DFT results

1. ScZn3K2F12 (space group R-3m): r2SCAN unscreened intraband plasma energy 1.31 eV, minimum unscreened plasma energy over polarizations 0.10 eV, lowest plasmon energy 1.26 eV, width of the transparency window above the plasmon 6.85 eV, total solar absorptance of an opaque surface 85 %, daylight transmittance of a 10 nm film 95 %